First-principles data

- La2PtAs (space group Cmcm): r2SCAN+rVV10 CIE 1976 lightness 71, color coordinate a* 1, yellowness (b*) 1, CIELAB chroma C* 2
- tetragonal TiMnNi2Pt2Al2 (space group No. 115): DFT-r2SCAN CIE 1976 lightness 76, color coordinate a* -4, yellowness (b*) 2, CIELAB chroma C* 5